First-principles data

## SiO<sub>2</sub>–MgO–P<sub>2</sub>O<sub>5</sub> glass (86.6 mol% SiO<sub>2</sub>, 10.3 mol% MgO, 3.1 mol% P<sub>2</sub>O<sub>5</sub>)
r2SCAN+rVV10 results
remark: a learned potential made the glass
harmonic phonon specific heat at 500 K: 0.977 J/(g K)
harmonic phonon specific heat at 600 K: 1.04 J/(g K)

## HfO<sub>2</sub>–TiO<sub>2</sub>–SiO<sub>2</sub> glass (77 mol% HfO<sub>2</sub>, 13 mol% TiO<sub>2</sub>, 10 mol% SiO<sub>2</sub>)
r2SCAN+rVV10 results
remark: a learned potential made the glass
harmonic phonon specific heat at 500 K: 0.369 J/(g K)
harmonic phonon specific heat at 600 K: 0.382 J/(g K)

## Fe<sub>55</sub>Al<sub>20</sub>B<sub>25</sub> glass (at.%)
DFT (r2SCAN) results
remark: a learned potential made the glass
harmonic phonon specific heat at 500 K: 0.595 J/(g K)
harmonic phonon specific heat at 600 K: 0.608 J/(g K)

## In<sub>2</sub>O<sub>3</sub>–SnO<sub>2</sub>–GeO<sub>2</sub> glass (21.2 mol% In<sub>2</sub>O<sub>3</sub>, 42.4 mol% SnO<sub>2</sub>, 36.4 mol% GeO<sub>2</sub>)
r2SCAN+rVV10 results
remark: a learned potential made the glass
harmonic phonon specific heat at 500 K: 0.470 J/(g K)
harmonic phonon specific heat at 600 K: 0.487 J/(g K)